| Compound | Space group | Case | Method | Remark | Result |
|---|---|---|---|---|---|
| InGa4Sb5 (indium gallium antimonide) | R3m | - | r2SCAN+rVV10 | - | formation energy -0.19 eV/atom |
| Ca(AsF6)2 | I-42d | - | r²SCAN | - | Fröhlich α (electrons) 5.69; average LO phonon energy 43 meV |
| Ti2PtGe2 (titanium platinum germanide) | P4/mbm | - | PBEsol+DMFT | - | largest long-lived d-shell local moment in the paramagnetic state 0.219 μB; maximum short-time (τ = 0) d-shell moment 1.663 μB; quasiparticle mass renormalisation 1.237 |
| PoBiBr | P3m1 | - | HSE06+D3(BJ) | - | volume 33.5 Å³/atom |
| MgHfMoO6 (magnesium hafnium molybdenum oxide) | P42nm | V_Hf defect, in the growth environment that most promotes this defect | r2SCAN with HSE06 band edges | further charges may be stable | midgap formation energy 2.92 eV |
| Al2O3 glass | - | B_i defect, avg. over sites | HSE06 | this method failed its lab check; a learned potential made the glass | U_eff = E(q+1) + E(q−1) − 2E(q) at q = +2 -1.58 eV |
| K4CdAsP | R3m | - | PBEsol | - | electron effective mass 0.25 m_e |
| Sc-Hf-Ir compound ScHf2Ir9 | P4/mmm | - | r²SCAN | - | absorption cross section per unit volume of a small sphere in water from 400 to 700 nm 12 μm²/μm³; absorption cross section per unit volume of a small sphere in water from 700 to 1350 nm 4.5 μm²/μm³ |